Tl3NiMn2Cl9 (space group P-3m1) by r²SCAN+U -> mean electron mass 2.00 electron masses
cadmium hexacyanoosmate(II) (space group P-31m, #162) by r²SCAN -> mean electron mass 0.72 electron masses
Cl2Cs2I2Pd (space group Pmm2, #25) by r²SCAN+rVV10 -> mean electron mass 0.96 electron masses
BaCaLi2P2 (space group P-3m1, #164) by r²SCAN+SOC -> mean electron mass 0.49 electron masses
H6Mg2Pb (space group P4/mmm, #123) by vdW-DF-C09 (remark: doubtful) -> mean electron mass 0.40 electron masses
Na2TlUCl6 (space group R3) by r²SCAN+U -> mean electron mass 3.40 electron masses
HgLi2Se4Si (space group I-42m, #121) by GGA-PBEsol -> mean electron mass 0.16 electron masses
AlCa2F8 (space group C2/m, #12) by r²SCAN -> mean electron mass 11.00 electron masses
CCuNO (space group Cm, #8) by HSE -> mean electron mass 1.38 electron masses
CO5Yb2 (space group Cmcm, #63) by r²SCAN -> mean electron mass 21.00 electron masses
BaSr4Te5 (space group I4/mmm, #139) by r²SCAN+rVV10 -> mean electron mass 0.40 electron masses
Na4S8TbY3 (space group R-3m, #166) by r²SCAN -> mean electron mass 0.57 electron masses